Calculated properties

When ScIrZn2 in Pmmn is calculated with r²SCAN, the g(EF) is 0.44 per eV per atom.

When a CdCl2/CdPSe3 van der Waals heterostructure is calculated with r²SCAN+rVV10, the binding energy Eb is 10.1 meV/Å², the van der Waals gap is 3.47 Å and the interface dipole is -0.0765 eV.

We ran r²SCAN on the (110) surface of Mg3ZnO4 in P-43m (ending in Mg2O2 over MgZnO2, from the bulk band edges) and found that its valence band maximum below the vacuum level is 5.9 eV.

We ran PBEsol on Hg4SSe2Te in I-42m and found that its lowest zone-center optical phonon frequency (negative if imaginary) is 19.47 cm⁻¹.

When Ag6TaVSe8 in P-4m2 is calculated with r²SCAN+rVV10, the elastic tensor component C11 is 34.8 GPa, the elastic tensor component C12 is 24.5 GPa, the elastic tensor component C13 is 12.4 GPa, the elastic tensor component C33 is 46.9 GPa, the elastic tensor component C44 is 5.1 GPa and the elastic tensor component C66 is 17.1 GPa.

We ran r²SCAN+rVV10 on GeSbSe in Pnna (temperature: 600 K) and found that its cubic anharmonic force as a percentage of the harmonic force at classical thermal displacements is 24, its percentage contribution of four-phonon processes to the scattering of heat-carrying phonons is 22 and its wave-like tunneling share of κL in percent is 12.

When neptunium (Np) in P4/nmm (biaxial ε∥ = +3%, (001) plane) is calculated with v2-sregTM, the average DOS within approximately ±0.2 eV of the Fermi level is 2.585 states/eV per atom and the average vF is 1.791 10⁵ m/s.

We ran r²SCAN on delta-AuSn(10-11) (terminated by half a layer of Au, with Sn beneath) and found that its out-of-plane displacement of outer gold atoms (positive away from the slab centre) is -0.75 Å.

When Cu2NiTi3S8 in R-3m is calculated with HSE06, the calculated smallest direct gap is 0.13 eV.

We ran r²SCAN on SrSbF5 in Pbcm and found that its rms displacement of F along the a axis at 298 K is 0.147 Å, its root-mean-square displacement of fluorine atoms along b at 298 K is 0.151 Å and its rms displacement of F along c at 298 K is 0.139 Å.

When Cs2ZnNp2S6 in C2/m is calculated with HSE06, the calculated band gap is 2.4 eV.

When HfWO4 in P21/c is calculated with r²SCAN, the calculated density is 10.07 g/cm^3 and the E_coh per atom is 7.12 eV per atom.

We ran SevenNet-l3i5 (machine-learned potential) on Ti2PtNiCu2Al2 in P-4m2 and found that its elastic constant C44 is 57.85 GPa, its Poisson's ratio from the Hill-averaged bulk and shear moduli is 0.414, its polycrystalline longitudinal sound velocity is 4.868 km s⁻¹, its vt (polycrystal) is 1.862 km s⁻¹ and its Debye temperature from elastic constants is 263.0 K.

We ran PBEsol on Ba3Be3AsP2H3 in R3 and found that its ΔEf is -0.7 eV per atom.

We ran r²SCAN+U on Cu2NiSiO5 in C2/m and found that its ΔEf is -1.7 eV per atom.

When Gd2AuAl6Si4 in R-3m is calculated with r²SCAN, the EFG asymmetry parameter η at the Gd site is 0.00.

When bismuth antimonide (BiSb) in P2/m is calculated with r²SCAN+rVV10, the 6s orbital population per Bi atom (occupied states) is 1.9, the occupied Bi 6s band centre relative to EF is -11.08 eV, the 6p orbital population per Bi atom (occupied states) is 3.0, the occupied Bi 6p band centre relative to EF is -3.03 eV, the 5s orbital population per Sb atom (occupied states) is 1.8 and the occupied Sb 5s band centre relative to EF is -9.19 eV.

We ran HSE06 on an aluminum-for-magnesium substitution in magnesium germanium nitride (MgGeN2) in I-42d and found that its (+/0) CTL above the VBM is 3.91 eV and its (+/0) CTL below the CBM is 0.05 eV.

We ran r²SCAN on Cu3Ag5 in P4mm and found that its real part of the dielectric constant at a wavelength of 633 nm is -14 and its Im(ε) at 633 nm is 2.8.

When MgPt3O6 in Cmmm (temperature: 300) is calculated with r²SCAN, the κL along the highest-κ direction at room temperature (r2SCAN, BTE) is 39.55 W/mK, the average LTC at room temperature excluding isotope scattering, from r2SCAN Boltzmann transport calculations is 31.50 W/mK, the four-phonon scattering fraction for heat-carrying modes at room temperature from the Boltzmann transport equation with r2SCAN is 7.0 %, the Λ at κ_cum/κL = 0.5 (r2SCAN phonon BTE, 300 K) is 111.3 nm, the r2SCAN phonon thermal conductivity in the a direction at room temperature from Boltzmann transport theory is 30.65 W/mK and the lattice thermal conductivity along the b axis at room temperature (BTE, r2SCAN) is 23.05 W/mK.

We ran Boltzmann equation in r²SCAN on CaSc9ZrO15(BO3) in P63/m and found that its ratio of coherence conductivity κc to total lattice thermal conductivity κL at room temperature (BTE with the r2SCAN functional) is 34.48 %, its lattice thermal conductivity anisotropy ratio κ_max/κ_min at room temperature (BTE, r2SCAN) is 1.57, its worst-direction phonon thermal conductivity kph at room temperature (Boltzmann transport, r2SCAN) is 2.26 W/mK, its mode-averaged phonon linewidth normalized by frequency at room temperature with the r2SCAN meta-GGA is 3.0 % and its average κL (r2SCAN, 300 K) is 2.69 W/mK.

When Ag3TaSe4 in P-43m is calculated with r²SCAN and r²SCAN+rVV10, the highest linear electro-optical (Pockels) coefficient is 0.30 pm/V, the largest product of the cubed refractive index and the Pockels coefficient is 3.57 pm/V, the maximum electro-optic figure of merit n³r/ε (ε along the field) is 0.65 pm/V and the optical refractive index is 2.274.

When RaFeTeO6 in P312 is calculated with r²SCAN+U shifted to the HSE06 gap, the refractive index at 589 nm (E ⊥ c) is 2.06 and the c-axis refractive index at 589 nm is 2.02.

We ran r²SCAN on the (010) surface of Au3Ag2CuIn2 in Cm (4.5 Å film) and found that its average DOS within approximately ±0.2 eV of the Fermi level is 0.396 states/eV per atom.